Q: What does PET-OMat-S (machine-learned potential) give for niccolite (nickel monoarsenide) (+1% (0001) biaxial strain)?
A: The energy relative to the unstrained cell is 1.798 meV/atom and the mean in-plane stress, positive in tension is 1.932 GPa.

Task: estimate the rSCAN result for zinc-blende ZnSe (F-43m) (-2.4% biaxial strain in the (001) plane).
Answer: energy relative to the unstrained cell 7.715 meV/atom and mean in-plane stress, positive in tension -2.166 GPa

Q: What does DFT (PBEsol) give for CdInAlO4 (R3m, no. 160) (remark: without LO-TO splitting)?
A: The highest zone-center phonon is 672 cm⁻¹.

Task: estimate the HSE06 hybrid DFT result for KPdRhF6 (P4mm, no. 99).
Answer: volume 15.8 Å³ per atom